Computed values

crystal, symmetry, theory, mean atomic volume [Å3/atom]
NbMoS2Br2, #44, r2SCAN+rVV10, 22